First-principles data

Within r²SCAN+rVV10, AuCu3-type TmIn3 is found to have a unit cell volume (Z = 1) of 93.96 Å³.